* CdGa2O4 (space group R-3m): r2SCAN meta-GGA cell volume V (hexagonal axes, 21 atoms) 250.9 Å³
* Na3Ni2PtO6 (space group C2/m): r2SCAN+U volume of the unit cell 252.0 Å³, number of formula units Z 2
* NiFe (space group P-6m2): DFT (PBEsol) cell volume V (Z = 1) 21.66 Å³
* Ti2ZnNi3Al2 (space group P-4m2): DFT-LDA conventional cell volume 99.81 Å³, number of atoms in the cell 8